Simulation summary

Crystal, Symmetry, Theory, Result
KBa2LaPd4, P21/m, DFT-r2SCAN, cell volume 469.9 Å³; number of atoms in the cell 16
LaInI4, C2/m, r²SCAN+rVV10, cell volume 546.1 Å³; number of formula units Z 2
HfNbSi2, Pmc21, PET-OMAD-S (machine-learned potential), cell volume (Z = 2) 127.0 Å³
CaZrF6 (calcium hexafluorozirconate), "Cmme, orthorhombic", DFT-r2SCAN, cell volume 409.6 Å³; number of formula units Z 4
WGd2O6, "P212121, orthorhombic", r²SCAN+U, cell volume (Z = 4) 484.9 Å³
TiAlSiN, "P63mc, hexagonal", PET-OMAD-S (machine-learned potential), cell volume (8 atoms) 94.85 Å³
MoWTiSe6, "P3m1, trigonal", r²SCAN+rVV10, cell volume (Z = 1) 189.8 Å³; volume per atom 21.09 Å³
ZnSi2O5, "Cccm, orthorhombic", DFT-r2SCAN, cell volume 463.7 Å³; number of atoms in the cell 32; volume per atom 14.49 Å³